Simulation summary

Formula, Symmetry, System, Method, Cubic-to-harmonic force ratio in percent at classical thermal displacements, Γ_4ph as a percentage of Γ_total for heat-carrying phonons, Percentage contribution of tunneling to thermal conductivity
CaTe2O5, P21/c, at 300 K, r²SCAN, 15, 14, 30